CuZn4O5 (I-4), temperature: 300, mass of: Cu, mass: 20.0 by Boltzmann equation in r2SCAN+U, with Cu's mass set to 20 -> mean fractional linewidth ⟨Γ/ω⟩ at room temperature from the phonon BTE (r2SCAN+U, one element assigned a different mass) 4.70 %, off-diagonal fraction of the phonon thermal conductivity at room temperature in an r2SCAN+U BTE calculation with the mass of one atomic species changed 9.00 %, ratio of four-phonon to total scattering for heat-transporting modes at room temperature in an r2SCAN+U BTE calculation with the mass of one atomic species altered 20.0 %, mean free path above which phonons carry half of the heat at room temperature (Boltzmann transport equation, r²SCAN+U, altered mass for one element) 23.3 nm